Calculated properties

Eliashberg theory (on r2SCAN's linear response, with PBEsol's spin-orbit correction) gives ordered Hf0.5Ti0.5N in #123 an intrinsic coherence length ξ0 (r²SCAN, SOC-corrected where applicable) of 30 nm, a λep⟨(ħω)²⟩ in r²SCAN, including any correction for spin–orbit coupling of 1096 meV² and an ω_log of 22.8 meV.
Eliashberg theory (on r2SCAN's linear response, with PBEsol's spin-orbit correction) gives PtY3O in #63 an intrinsic coherence length ξ0 (r²SCAN, SOC-corrected where applicable) of 211 nm, a λep⟨(ħω)²⟩ in r²SCAN, including any correction for spin–orbit coupling of 129 meV² and an α²F-weighted log-average phonon energy from r2SCAN, including any correction for SOC of 10.7 meV.